Q: What does r²SCAN+U give for monoclinic CaV(PO4)2 in C2/m, No. 12?
A: The energy above the convex hull is 0.0 meV atom⁻¹ and the ρ_calc is 3.26 g/cc.

Q: What does r²SCAN+rVV10 give for rhombohedral CsYTe2 in R-3m, No. 166?
A: The energy above the convex hull is 0.0 meV atom⁻¹, the cohesion energy is 4.20 eV atom⁻¹, the ρ_calc is 5.09 g/cc and the ΔHf (incl. SOC) is -1.664 eV atom⁻¹.

Task: estimate the DFT (r2SCAN) result for Na2NiH4 in I4/mmm.
Answer: energy above the convex hull 18 meV atom⁻¹, cohesion energy 2.54 eV atom⁻¹ and ρ_calc 2.17 g/cc

Q: What does DFT (r2SCAN) give for rhombohedral NaBa3TaO6 in R-3c, No. 167?
A: The energy above the convex hull is 0.0 meV atom⁻¹, the cohesion energy is 5.91 eV atom⁻¹, the ρ_calc is 6.47 g/cc and the ΔHf (incl. SOC) is -2.985 eV atom⁻¹.

Task: estimate the r²SCAN+rVV10 result for trigonal Na3TlCl6 in P-31c, No. 163.
Answer: energy above the convex hull 0.0 meV atom⁻¹, cohesion energy 3.03 eV atom⁻¹, ρ_calc 3.18 g/cc and ΔHf (incl. SOC) -1.656 eV atom⁻¹

Q: What does r²SCAN+rVV10 give for monoclinic Cs2RbNpCl6 in P21/c, No. 14?
A: The energy above the convex hull is 29 meV atom⁻¹, the cohesion energy is 3.93 eV atom⁻¹, the ρ_calc is 3.63 g/cc and the ΔHf (incl. SOC) is -2.391 eV atom⁻¹.

Q: What does r²SCAN+U give for rhombohedral Na3Co3MnO8 in R-3m, No. 166?
A: The energy above the convex hull is 8 meV atom⁻¹ and the ρ_calc is 4.75 g/cc.

Q: What does r²SCAN+rVV10 give for orthorhombic RaCeS3 in Pnma, No. 62?
A: The energy above the convex hull is 0.0 meV atom⁻¹, the cohesion energy is 5.25 eV atom⁻¹, the ρ_calc is 5.28 g/cc and the ΔHf (incl. SOC) is -2.206 eV atom⁻¹.